At the HSE level, Cd5Mg2S7 in R3m, no. 160 shows a unit cell volume (hexagonal axes) of 1037 Å³ and a number of formula units Z of 3. According to GGA-PBEsol, Ti2ZnP2Cl2 in Cm, no. 8 has a cell volume (Z = 2) of 266.2 Å³. At the r²SCAN level, LiSnRuO4 in Imma shows a unit-cell volume of 318.6 Å³ and a number of atoms in the cell of 28. According to r2SCAN+U+rVV10, In2Zn2Se5 in P3m1, no. 156 has a conventional cell volume of 226.0 Å³ and a number of formula units Z of 1. At the r²SCAN level, La2SiGe in P21/m, no. 11 shows a conventional cell volume of 212.0 Å³ and a number of formula units Z of 2. According to r2SCAN+rVV10, CaCu2P2 in I4/mmm has a volume of the unit cell (Z = 2) of 153.4 Å³. At the r²SCAN level, Al5Nb in P4/nmm, no. 129 shows a unit cell volume (Z = 2) of 191.2 Å³. According to GGA-PBEsol, BeCdHg4Zn2Te8 in Cm has a unit cell volume (Z = 2) of 996.5 Å³. At the GGA-PBEsol level, TaBiSr2O6 in R-3, no. 148 shows a cell volume V (hexagonal axes) of 439.8 Å³ and a number of atoms in the cell of 30. According to r2SCAN+rVV10, Cs2As3 in R-3c, no. 167 has a cell volume V (hexagonal axes) of 2276 Å³ and a number of atoms in the cell of 60. According to r2SCAN+D3(BJ), VSeBr in P21/m, no. 11 has a volume of the unit cell of 137.7 Å³ and a number of formula units Z of 2. At the r²SCAN level, Mn3GeC in Cmcm, no. 63 shows a unit cell volume (Z = 4) of 236.4 Å³ and a volume per atom of 11.82 Å³. According to r²SCAN, SrGeN2 in C2/c has a unit cell volume (Z = 16) of 903.7 Å³. According to GGA-PBEsol, Al3ZnHf3Si2 in P-62m, no. 189 has a cell volume of 145.7 Å³ and a number of atoms in the cell of 9. According to HSE, MoNbSr2O6 in P21/c, no. 14 has a volume of the conventional unit cell (Z = 2) of 258.0 Å³. According to r²SCAN, FrLi3S2 in P-3m1 has a conventional cell volume (6 atoms) of 202.0 Å³. At the r2SCAN+U level, BaLaMnF7 in I4mm shows a unit-cell volume (20 atoms) of 303.6 Å³. According to GGA-PBEsol, Al2Cd in P-3m1, no. 164 has a cell volume of 54.37 Å³ and a number of atoms in the cell of 3. According to r2SCAN+rVV10, Bi2AgPt in P-3m1, no. 164 has a unit cell volume (4 atoms) of 96.46 Å³. According to PET-OMat-S (machine-learned potential), In9AgNi5 in P31m, no. 157 has a cell volume V (15 atoms) of 284.2 Å³. At the r²SCAN level, CaNiGa in P4/nmm shows a unit cell volume of 119.2 Å³ and a number of atoms in the cell of 6. At the optB88-vdW level, Sn4AgIr in P4/mmm, no. 123 shows a unit cell volume of 145.4 Å³, a number of formula units Z of 1 and a volume per atom of 24.23 Å³. At the r2SCAN+rVV10 level, ThCaP2 in R-3m, no. 166 shows a unit cell volume (hexagonal axes, Z = 3) of 305.4 Å³ and a volume per atom of 25.45 Å³. At the r2SCAN+U level, brannerite-type ZnV2O6 in C2/m shows a unit cell volume of 199.8 Å³ and a number of atoms in the cell of 18. At the HSE level, Li4P2O7 in P-1 shows a volume of the conventional unit cell of 286.3 Å³ and a number of atoms in the cell of 26. According to PBE+D3, Zn2CdSnO4 in P4mm has a volume of the conventional unit cell of 120.9 Å³ and a number of formula units Z of 1. According to r²SCAN, RbScTe2 in R-3m has a conventional cell volume (hexagonal axes, 12 atoms) of 412.8 Å³ and a volume per atom of 34.40 Å³. At the vdW-DF2 level, scandium(III) sulfide (Sc2S3) in R-3m, no. 166 shows a cell volume V (hexagonal axes) of 351.8 Å³ and a number of atoms in the cell of 15. According to r2SCAN+rVV10, Li2BC in P63/mmc, no. 194 has a conventional cell volume (8 atoms) of 79.52 Å³. According to HSE, Pb3NbTi2Mg6 in C2/m, no. 12 has a cell volume of 487.9 Å³ and a number of atoms in the cell of 24. At the GGA-PBEsol level, InAgZr2 in Pmmm, no. 47 shows a unit cell volume (Z = 1) of 80.60 Å³. At the GGA-PBEsol level, wurtzite aluminum antimonide shows a conventional cell volume (4 atoms) of 117.3 Å³.